| Crystal | Symmetry | System | Method | Remark | Result |
|---|---|---|---|---|---|
| barium gold arsenide (BaAuAs) | P-6m2 | - | hybrid DFT (HSE06) | - | electronic density of states near the Fermi level (within about 0.2 eV) 0.037 states/eV per atom; shear modulus (VRH average) 33.70 GPa; polycrystalline Young's modulus (Hill) 84.21 GPa; elastic tensor component C11 126.8 GPa; elastic tensor component C12 46.37 GPa; elastic tensor component C13 21.52 GPa |
| InSiTe3 | P-31m | +1.6% biaxial strain in the (0001) plane | r²SCAN+D3(BJ) | - | V/N 32.0 A^3/atom |
| intermetallic NiPd4Zn3 | P4/mmm | - | r²SCAN+SOC | - | Ni orbital moment for magnetization along the c axis 0.079 Bohr magnetons; local orbital moment on Ni for spin quantisation along the a axis 0.066 Bohr magnetons |
| cesium thallium mercury sulfide (CsTlHgS2) | P2/c | - | r²SCAN+rVV10 | - | computed smallest same-k valence-to-conduction gap with SOC 1.56 eV |
| sodium cadmium iridium hydride (NaCdIrH6) | F-43m | at 5 GPa | DFT (PBEsol) | - | lowest zone-centre optic mode frequency (negative when imaginary) 91.25 1/cm |
| copper mercury bromide (Cu2HgBr6) | C2/c | - | r²SCAN+U+rVV10 | - | E above hull 76 meV/atom; density ρ 5.35 g/cm³; formation enthalpy with spin-orbit coupling -0.405 eV atom⁻¹ |
| strontium nickel ruthenium arsenide (SrNiRuAs2) | I-4m2 | - | DFT (r2SCAN) | - | mean Bader effective charge QB of Sr 1.42 e; mean Bader effective charge QB of Ni 0.06 e; mean Bader effective charge QB of Ru -0.19 e; mean Bader effective charge QB of As -0.65 e |
| barium samarium iron oxide (BaSmFe2O5) | P4/mmm | - | r²SCAN+U | - | formation energy from the elements -2.58 eV atom⁻¹ |
| bismuth tantalum oxide (BiTa3O9) | P21/m | vacancy on the bismuth sublattice | hybrid DFT (HSE06) | By its imaginary polar vibration the perfect crystal would distort at 0 K, and these numbers are for the undistorted form | (+/3-) level relative to the valence band maximum 0.95 eV; (+/3-) level's depth below the conduction band minimum 3.30 eV |
| praseodymium iridium oxide (Pr3IrO7) | Cmcm | - | DFT (r2SCAN) | - | energy offset ΔE to the next same-spin valence band 0.00 eV |
| lanthanum bismuth sulfide (LaBiS3) | P21/c | - | r²SCAN shifted to the HSE06 gap+SOC | - | refractive index extrapolated to infinite wavelength 3.02; optical permittivity ε_opt 9.09; refractive index n (λ = 589 nm) 3.85; optical birefringence (λ → ∞) 0.246; Δn at 589 nm 0.702; direct optical absorption onset E_onset at 1 μm⁻¹ 2.01 eV |
| Lu2Mn2O7 | Fd-3m | - | r²SCAN+U | - | phonon mean free path at 50% cumulative lattice thermal conductivity at room temperature (BTE, r2SCAN+U) 90.0 nm; r2SCAN+U BTE 4ph share of heat-carrying phonon scattering at room temperature 14.5 % |